With DFT-HSE06, we obtain for Zn₂SnSiP₄ (1 1 0) in I4̄, No. 82 (top layer P, then ZnSi, from the bulk band edges) a conduction band minimum below the vacuum level of 3.97 eV.
With N12, we obtain for a nanosheet of In₇GaSe₈ in Cm, No. 8 (1 layer) (remark: doubtful) a conduction band minimum below the vacuum level of 4.07 eV.
Calculations on SrEr₂S₄ (0 0 1) in Pnma, No. 62 (top layer S, then S and Sr, from the bulk band edges) with DFT-HSE06 (remark: 4f levels left out) yield a conduction band minimum below the vacuum level of 3.65 eV.
Calculations on a nanosheet of Ga₆Te₂Se₃S in Cm, No. 8 (2 layers) with revTPSS (remark: doubtful) yield a conduction band minimum below the vacuum level of 3.97 eV.
Calculations on the (101) surface of TlAgS in Pnma (ending in Ag over Tl2S, from the bulk band edges) with DFT-r2SCAN yield a conduction band minimum below the vacuum level of 3.61 eV.
With r²SCAN+rVV10, we obtain for Cu₂HgSiTe₂Se₂ (0 0 1) in C2, No. 5 (top layer half a plane of Hg, then Te, from the bulk band edges) a conduction band minimum below the vacuum level of 4.41 eV.
With DFT-HSE06, we obtain for TlZnPO₄ (1 0 0) in P2₁, No. 4 (top layer Tl, then O, from the bulk band edges) a conduction band minimum below the vacuum level of 1.96 eV.
With DFT-r2SCAN, we obtain for Pr₂TiO₅ (1 1 0) in Pnma, No. 62 (top layer 2 O (out of 3 O), then O (out of 3 O) and Ti, from the bulk band edges) (remark: 4f levels left out) a conduction band minimum below the vacuum level of 1.89 eV.
Calculations on ScInO₃ (011̄2) in R3̄, No. 148 (top layer 2 O, then ScIn, from the bulk band edges) with DFT-r2SCAN yield a conduction band minimum below the vacuum level of 2.35 eV.
Calculations on SrMg₂P₂ (112̄0) in P3̄m1, No. 164 (6.4 Å film) with DFT-HSE06 yield a conduction band minimum below the vacuum level of 2.94 eV.
Calculations on the (311) surface of YPtSb in F-43m (ending in half a plane of Y over Sb, from the bulk band edges) with DFT-r2SCAN yield a conduction band minimum below the vacuum level of 2.64 eV.
Calculations on YI₃ (0001) in R3̄, No. 148 (top layer 3 I, then 2 Y, from the bulk band edges) with r²SCAN+rVV10 yield a conduction band minimum below the vacuum level of 3.57 eV.